DFT results

Fe2K3Se4 (Pnma) | r²SCAN+rVV10 | average partial charge on potassium by Bader partitioning 0.80 e | average partial charge on iron by Bader partitioning 0.96 e | average partial charge on selenium by Bader partitioning -1.08 e
rhombohedral Th2Fe7 (R-3m) | r²SCAN | density of states at the Fermi energy including spin-orbit interaction 0.76 per eV per atom
CsSb2Br7 (P-1) | r²SCAN+rVV10 | hole effective mass along a direction 16° from [1−10] 2.1 m0 | hole effective mass along a direction 16° from [11−1] 4.8 m0 | m* of holes at 17° from the c-axis 8.8 m0
AgSr2O3 (Immm) | r²SCAN | volume-normalised absorption cross-section of a small spherical particle in water over 400–700 nm 4.8 μm²/μm³ | volume-normalised absorption cross-section of a small spherical particle in water over 700–1350 nm 18 μm²/μm³
IrTa (Pmma) | r²SCAN (remark: metallic, and in good metals electrons carry most of the heat) | longitudinal wave speed cL 4.62 km s⁻¹ | sound velocity vT (shear mode) 2.19 km s⁻¹ | average sound speed v_avg 2.46 km s⁻¹ | ΘD 291 K | κph,min 0.79 W m-1 K-1
C10H10Na2O8S2 (P21/c), substitutional N impurity at the O site, Wyckoff 4e, x = 0.18, y = 0.61, z = 0.84 | r²SCAN+rVV10 with HSE06 band edges | transition level ε(0/-) measured from the VBM 2.95 eV | transition level ε(0/-) measured down from the CBM 0.79 eV
ScLaTeO6 (P-31c) | r²SCAN | shear modulus μ 55.9 GPa | modulus of elasticity 147 GPa | Poisson's coefficient ν 0.32 | density ρ 5.33 g/cc | bulk modulus 129 GPa | universal anisotropy 0.71
elpasolite ScNaCs2Br6 (Fm-3m) | r²SCAN+rVV10 | density ρ 4.08 g/cc | formation energy ΔEcp relative to the most competing phases -12 meV per atom | cohesive energy of the solid 3.61 eV/atom